{"formula": "orthorhombic AlGa2P3", "sg": "Imm2, no. 44", "xc": "DFT-PBE", "volume of the conventional unit cell (12 atoms) [Å³]": 250.6, "volume per atom [Å³]": 20.88}
{"formula": "wolframite-type MoMnO4", "xc": "hybrid DFT (HSE06)", "volume of the conventional unit cell [Å³]": 137.4, "number of atoms in the cell": 12, "volume per atom [Å³]": 11.45}
{"formula": "tetragonal ZnCdGe2As4", "sg": "I-4, no. 82", "xc": "DFT (r2SCAN)", "unit-cell volume [Å³]": 382.2, "number of formula units Z": 2, "volume per atom [Å³]": 23.89}
{"formula": "hexagonal GaAuO2", "sg": "P63/mmc, no. 194", "xc": "PET-OMAD-S (machine-learned potential)", "volume of the conventional unit cell (Z = 2) [Å³]": 95.58}